Computed values

| Crystal | Symmetry | Method | Remark | Formation energy from the elements [eV atom⁻¹] | measured |
|---|---|---|---|---|---|
| CuMnS2 | I-42d | DFT-r2SCAN | - | -0.7 | - |
| Heusler Cu2HfAl | - | DFT-r2SCAN | - | -0.4 | - |
| SnS2 | Pbcn, orthorhombic | MACE-MPA-0 (machine-learned potential) | - | -0.2 | SnS2 (P-3m1): formation enthalpy -167 kJ/mol (298 K) |
| ScZnIn2 | P4/mmm, tetragonal | RPA@r²SCAN | - | -0.3 | - |
| ZnNiCr4O8 | Cm, monoclinic | r²SCAN+U | - | -2.1 | - |
| InCu2SiS4 | I-42m, tetragonal | DFT (LDA) | - | -0.5 | - |
| Mg2TeO5 | Cmcm | DFT (LDA) | doubtful: it includes the strain energy of another functional's geometry | -2.3 | - |
| TiW2C2 | Immm, orthorhombic | SevenNet-0 (machine-learned potential) | - | -0.5 | - |
| Co24OsPt23 | Cmmm, orthorhombic | DFT-r2SCAN | - | -0.1 | - |
| LaCeVN4 | Cmcm | DFT-r2SCAN | - | -1.5 | - |
| Rb2Ag2PuSe4 | C2/m, monoclinic | r²SCAN+rVV10 | - | -1.2 | - |
| Zn2CdHgS4 | P-42m, tetragonal | PET-OMat-S (machine-learned potential) | - | -0.6 | - |
| RbTlCaCl6 | P312, trigonal | r²SCAN+rVV10 | - | -1.9 | - |
| ScFe2CP | Cmcm, orthorhombic | DFT-r2SCAN | - | -0.6 | - |
| TaMnCo6 | Fm-3m, cubic | DFT-r2SCAN | - | 0.0 | - |
| FeAgZn2 | P4/mmm, tetragonal | DFT-r2SCAN | - | 0.0 | - |
| PbBiVO5 | P-1 | DFT-r2SCAN | - | -1.9 | - |
| Cs2TiF2Br4 | C2/m, monoclinic | DFT (LDA) | - | -2.4 | - |
| Suzuki-type Li6MgBr8 | - | DFT-r2SCAN | - | -1.7 | - |
| ZnAl2Se4 | I-4, tetragonal | DFT-r2SCAN | - | -1.0 | - |
| Ba2LaMnTe5 | Cmc21 | r²SCAN+rVV10 | - | -1.6 | - |
| Y3Mg4 | I4/mmm, tetragonal | DFT-r2SCAN | - | -0.1 | - |
| NbRuIn2Sn3 | Pmmm, orthorhombic | DFT-r2SCAN | - | 0.1 | - |
| Y2Cr2S5 | P2_1/c, monoclinic | r²SCAN+rVV10 | - | -1.7 | - |